Within vdW-DF3-opt2, C6F4I2 in #14 ((001)-plane biaxial strain: -1%) is found to have a calculated smallest direct gap of 2.768 eV.

SrFe2(SO3)4 in P2/m was studied in r2SCAN+U, where its Curie Weiss temperature equals -50 K.